formula; functional; result
Cu2CdSiSe4(110) with a Hf(10-10) overlayer; r2SCAN+rVV10; "shortest interfacial contact distance 2.58 angstrom; dipole potential step across the interface -0.456 eV"
Nb2O5(100) with a monoclinic MoO2(10-1) overlayer; r2SCAN+rVV10; "shortest interfacial contact distance 2.00 angstrom; dipole potential step across the interface -0.95 eV"
MgS(100) with a Ni3Sn4(100) overlayer; r2SCAN+rVV10; shortest interfacial contact distance 2.22 angstrom
tetragonal GeO2(100) with a Pd(111) overlayer; r2SCAN+rVV10; "shortest interfacial contact distance 2.17 angstrom; dipole potential step across the interface -0.83 eV"